Computed values

trigonal Bi2Se2ICl (No. 156) was studied in rev-vdW-DF2, where its formation enthalpy equals -0.65 eV atom⁻¹. Within r²SCAN+U, monoclinic Ni5O6 (No. 12) (at 300 K) is found to have a third- to second-order force ratio F_3/F_2 in percent at classical thermal displacements of 16, a percentage share of four-phonon interactions in the scattering of heat-conducting phonons of 4 and a percentage of κ_lat carried by phonon coherences of 3. Within r²SCAN+rVV10 with HSE06 band edges, As vacancy in CsAs2Se3 (Pnma) (site 4c at 0.49 0.25 0.78) is found to have a photoluminescence linewidth at 300 K for recombination of a valence-band hole with the defect in charge state -3 of 0.39 eV. triclinic Y4AgGa3 (No. 2) was studied in r²SCAN (remark: the magnetic order is undecided), where its net spin moment equals 0.12 μB/atom. tetragonal Fe6RhIr (No. 123) was studied in r²SCAN, where its reflectivity (450 nm) equals 53 %, its reflectivity (550 nm) equals 57 %, its reflectivity (633 nm) equals 57 % and its reflectivity (650 nm) equals 57 %. tetragonal NaMnSb (No. 129) (-1.5% uniaxial strain along [100]) was studied in LDA, where its calculated band-gap energy equals 0.71 eV. Within r²SCAN+rVV10, fcc palladium (110) grown on cubic beryllium sulfide (110) (remark: this method failed a lab check: work of separation) is found to have a work per unit area to separate the interface into two free surfaces of 1.49 J m-2. orthorhombic TaW2 (No. 69) was studied in r²SCAN, where its electronic density of states N(E_F) with SO coupling equals 0.43 per eV per atom and its E_coh with spin-orbit coupling equals 7.64 eV atom⁻¹. Within r²SCAN+rVV10, monoclinic C12H15NO (No. 4) is found to have a hull distance of 173 meV/atom, an E_coh of 4.76 eV atom⁻¹ and a density ρ of 1.29 g/cm³. Within r²SCAN, tetragonal Ti2Co2PdAl5 (No. 127) is found to have a Fermi-level density of states of 0.32 per eV per atom. Co3Ni5B8 (Cm) was studied in PET-OMat-S (machine-learned potential), where its volume equals 7.9 A^3/atom. Within AK13, hexagonal SnMgSeTe (No. 186) is found to have a directional harmonic mean hole mass ⟨1/m_h*⟩⁻¹ of 0.741 mₑ. CaCu2Al (R-3m) was studied in LDA (remark: without LO-TO splitting), where its highest Γ-point phonon frequency equals 347 cm-1. orthorhombic CoFeS2 (No. 39) was studied in r²SCAN+rVV10, where its DOS effective mass m*_DOS (holes) equals 9.7 mₑ, its N_V (300 K) equals 7.6e+20 cm^-3 and its spacing between the uppermost valence band and the next one of like spin equals 0.00 eV. Y2Pd2Zn15 (R-3m) was studied in r²SCAN, where its width of the hyperbolic frequency range equals 0.00 eV and its mean ε2 over 800–2500 nm (interband only, no Drude term) equals 58. Within r²SCAN+D4, monoclinic Cd(C4H4N2)(SCN)2 (No. 11) is found to have a net spin moment of 0.00 μB/atom.